revTPSS predicts that FeCo7 (space group No. 225) has a total magnetic moment of 14.17 μB per formula unit.
HSE06 predicts that Al8SnGe7O28 (space group No. 1) has a total spin moment of 0.00 μB per formula unit.
HISS gives FeRu3Co2Ni2 (space group No. 42) (remark: another spin order may be lower) a total magnetic moment of 13.99 μB per formula unit.
r2SCAN predicts that Ti3Fe5 (space group No. 229) (remark: doubtful; another spin order may be lower) has a total spin moment of 5.96 μB/formula unit.
vdW-DF-cx predicts that Ti2Nb3Mo4 (space group No. 164) has a net magnetic moment per formula unit of 0.00 μB.
r2SCAN+U predicts that CrSnSbO6 (space group P42nm) has a net magnetic moment of 0.00 μB/formula unit.
PBE gives NiFe (space group R-3m) a magnetic moment per formula unit of 3.22 μB.
r2SCAN+rVV10 gives WReS2Se2 (space group No. 187) (remark: another spin order may be lower) a total spin moment of 0.74 μB/formula unit.